orthorhombic MgNi5P3 (Cmcm) | DFT (r2SCAN) | ΔE_f: -0.5 eV per atom